| compound | symmetry | method | result |
|---|---|---|---|
| Li4PdN2 | Immm | DFT-r2SCAN | unit-cell volume (14 atoms) 180.9 Å³ |
| K3PuO4 | Cmmm | r2SCAN+U | unit-cell volume 281.9 Å³; number of formula units Z 2 |
| ScB4As5 | No. 82 | DFT-PBEsol | unit cell volume 318.0 Å³; number of formula units Z 2 |
| HfRh | Pm-3m | DFT-PBE | volume of the conventional unit cell 34.98 Å³; number of atoms in the cell 2 |
| AlGa3InSb5 | No. 160 | GAM | cell volume (hexagonal axes) 982.9 Å³; number of formula units Z 3 |
| GeSi4C5 | No. 8 | PET-OMat-S (machine-learned potential) | volume of the conventional unit cell 216.0 Å³; number of atoms in the cell 20; volume per atom 10.80 Å³ |
| NbFeSb | F-43m | DFT-r2SCAN | volume of the unit cell (12 atoms) 208.0 Å³; volume per atom 17.33 Å³ |
| CdAuLu6 | No. 200 | DFT-PBE | conventional cell volume (8 atoms) 206.8 Å³ |
| lanthanum vanadite | No. 167 | DFT-PBEsol | cell volume V (hexagonal axes) 350.7 Å³; number of atoms in the cell 30; volume per atom 11.69 Å³ |
| ZrSSe | P3m1 | DFT (LDA) | cell volume (Z = 1) 66.64 Å³; volume per atom 22.21 Å³ |
| Ca2MgTe3 | P-3m1 | DFT-PBEsol | volume of the unit cell (6 atoms) 176.2 Å³ |
| Mn4Si3 | R-3 | DFT-r2SCAN | unit-cell volume (hexagonal axes) 525.0 Å³; number of formula units Z 6 |